DFT results

Crystal; Symmetry; Theory; Unit-cell volume (Z = 4) [Å³]
Cs2HfSe3; Cmcm; r2SCAN; 902.4